| formula | symmetry | system | functional | remark | result |
|---|---|---|---|---|---|
| CsTlO2 | R-3m | - | DFT-r2SCAN | - | hull distance 26 meV per atom; cohesive energy (E_coh) 3.16 eV per atom; density 8.37 g/cm^3; energy of formation including the spin-orbit interaction -1.025 eV per atom |
| Zr3VIn2C2 | P3m1 | - | DFT-r2SCAN | - | volume per atom 17.1 Å³ per atom |
| AgSiF5 | C2/c | - | DFT-r2SCAN | - | avg. Bader vol. (Ag) 19.4 Å³; avg. Bader vol. (Si) 2.3 Å³; avg. Bader vol. (F) 13.3 Å³ |
| MgO | P42/mnm | - | DFT-r2SCAN | - | size of the O NMR quadrupolar coupling C_Q 0.421 MHz; highest O NQR frequency 0.118 MHz |
| Rb2AuBr | P4/mmm | - | BEEF-vdW | - | B_0 12 GPa |
| BaCaZn | P4/nmm | - | r2SCAN+rVV10 | - | V_zz(Ba) -4.83 ×10²¹ V/m²; (V_xx − V_yy)/V_zz at the Ba site 0.00; size of the Ba NMR quadrupolar coupling C_Q 27.5 MHz; highest Ba NQR frequency 13.8 MHz; V_zz(Ca) 0.98 ×10²¹ V/m²; (V_xx − V_yy)/V_zz at the Ca site 0.00 |
| Zr2NiPdAg2In2 | P-4m2 | - | DFT-r2SCAN | - | average interband ε₂ between 800 and 2500 nm 28 |
| Ca2AgGe | P4/mmm | - | DFT-r2SCAN | - | intensity reflection coefficient at 450 nm 48 %; intensity reflection coefficient at 550 nm 55 %; intensity reflection coefficient at 633 nm 59 %; intensity reflection coefficient at 650 nm 60 % |
| Li3(NH)(NH2) | Pm | - | DFT-r2SCAN | - | hull distance 22 meV per atom; cohesive energy (E_coh) 3.21 eV per atom; density 1.33 g/cm^3 |
| AuSnAs | P3m1 | - | PET-OMAD-S (machine-learned potential) | - | softest optical mode frequency at q = 0 (negative if unstable) 95.07 cm-1 |
| Ta3Re3S11Cl | P-1 | far configuration | rVV10 | - | electronic DOS in a window of about ±0.4 eV centered on the Fermi energy 0.287 states/eV per atom; defect pairing energy (negative when pairing is favourable) 0.108 eV |
| Ga5As3Se3 | Pmm2 | at 300 K | r2SCAN+rVV10 | - | ω at 50% κ_ph accumulation 48 cm-1; ω at 90% κ_ph accumulation 103 cm-1 |
| YPoI | Pmmn | - | r2SCAN shifted to the HSE06 gap with spin–orbit coupling | - | static refractive index n(0) 2.65; high-frequency dielectric constant ε_∞ 7.04; n at 589 nm 3.49; optical anisotropy Δn in the long-wavelength limit 0.394; birefringence value (Δn) at λ = 589 nm 1.179; E_onset (direct absorption, α = 1/μm) 1.89 eV |
| Na2Si2S5 | Cmcm | - | DFT-r2SCAN | - | B_0 21 GPa |
| distrontium diphosphate (Sr2P2O7) | P-1 | (001) surface plane, against: GaN | DFT-r2SCAN | from the mean of two faces 0.4 eV apart | surface semi-local DFT ionization potential (IP) 6.24 eV; surface semi-local DFT electron affinity (EA) 0.32 eV |
| BeZnSi2As4 | I-4 | C substitutional on As (C_As) | DD-RSH-CAM | - | transition level ε(0/-1) measured from the VBM 0.05 eV; transition level ε(0/-1) measured down from the CBM 1.71 eV |
| film of CoSi(110) on BaMg2Bi2(0001) | - | - | r2SCAN+rVV10 | - | d_min (film–substrate) 2.53 Å; interface dipole 1.54 eV |
| Ag3TaSSe3 | R3m | (11-20)-plane biaxial strain: +2% | DFT-PBEsol | - | hole effective mass (harmonic mean over directions) 0.645 m_0; strain energy per atom 2.960 meV per atom; average in-plane stress (σ_xx + σ_yy)/2 (tensile > 0) 0.861 GPa |
| Fe6Al2C | Fm-3m | double counting: fixed, bands: r2scan, kelvin: 600 | r2SCAN+DMFT at 600 K with a fixed double counting | - | magnetic-ion PDOS normalized to the total DOS at the poorer DMFT gap edge (0 when the gap is absent or determined by a wide band) 0.00 % |
| TiCo2B4 | Immm | (001) surface, ending in Co over B | DFT-r2SCAN | - | E_surf 2.89 J/m² |
| HfV4Mn5 | P4/mmm | - | DFT-r2SCAN | - | μ_0M_s 0.29 T; spin polarisation at the Fermi level -4 % |
| BiSnSbO6 | P-31c | H at an interstitial site (H_i), growth conditions giving the lowest defect formation energy | r2SCAN with HSE06 band edges | - | formation energy with the Fermi level at midgap 0.24 eV |
| perovskite barium zirconium trisulfide | Pnma | Zr on the Ba site (Zr_Ba) | r2SCAN+rVV10 with HSE06 band edges | further charges may be stable | transition level ε(+2/+1) measured from the VBM 1.80 eV; transition level ε(+2/+1) measured down from the CBM 0.00 eV; transition level ε(+1/0) measured from the VBM 1.81 eV; transition level ε(+1/0) measured down from the CBM 0.00 eV |
| RbTlMoS4 | Cmcm | - | r2SCAN+rVV10 | - | volume per atom 30.7 Å³ per atom |
| TiMnCo | Imma | - | DFT-r2SCAN | - | Ti-3d N(E_F) per eV per Ti atom 0.55; Mn-3d N(E_F) per eV per Mn atom 0.30; Co-3d N(E_F) per eV per Co atom 0.47 |
| HfMn | Pm-3m | - | DFT-r2SCAN | - | avg. Bader vol. (Hf) 16.9 Å³; avg. Bader vol. (Mn) 18.8 Å³ |
| ScInS2 | R-3m | S on the In site (S_In), growth conditions giving the lowest defect formation energy | r2SCAN with HSE06 band edges | further charges may be stable | formation energy at the VBM for charge state +2 2.99 eV; formation energy at the VBM for charge state +1 2.29 eV |
| LiNi(SO4)F | P-1 | at 300 K | r2SCAN+U | - | median MFP of heat-carrying phonons 15 nm; median group speed of heat-conducting phonon modes 3.0 km s⁻¹; κ-weighted median phonon relaxation time 4.6 ps |
| EuOs2P2 | I4/mmm | - | DFT-r2SCAN | - | ε_1 at 633 nm 3.9; ε_2 at 633 nm 10 |
| K2USnSe4 | P2/m | - | r2SCAN+rVV10 | - | U spin moment magnitude (with SOC) 1.90 μB |
| I4/mmm Ba2SnO4(001) on P4/nmm Bi2OS2(001), fit 2 | - | - | r2SCAN+rVV10 | - | work of separation W_sep 0.381 J/m²; d_min (film–substrate) 3.43 Å; interface dipole -0.644 eV |
| A15 Nb3Sn | Pm-3n | (100) surface | RPBE | on (100), next to Nb | dissociative adsorption barrier of gas-phase CH4 (RPBE) 0.38 eV; RPBE transition-state energy for CH4 dissociation 0.38 eV; E_ads(dissociated CH4, adjacent fragments, RPBE) -0.98 eV |